Computed values

Zr6InGa3 [Cmcm]; r²SCAN; unit cell volume 831.6 Å³; number of formula units Z 4
Li3Pd2H5 [Immm]; r²SCAN; volume of the conventional unit cell (Z = 2) 180.6 Å³
In6Al2PtO8 [#225]; HSE; unit cell volume (Z = 4) 981.6 Å³
SrNi2Si [#166]; LDA; volume of the unit cell (hexagonal axes, Z = 3) 208.6 Å³
cobalt(II) selenide [#166]; r²SCAN+rVV10; unit cell volume (hexagonal axes, Z = 6) 216.8 Å³
MgTa2N3 [#193]; r²SCAN; unit cell volume 245.0 Å³; number of formula units Z 4
Sn4S2SeTe [#12]; LC-ωPBE; cell volume V 444.3 Å³; number of formula units Z 2; volume per atom 27.77 Å³
CrMo2Pt6Zn3 [#65]; HSE (remark: not the ground state); unit-cell volume (24 atoms) 351.7 Å³; volume per atom 14.66 Å³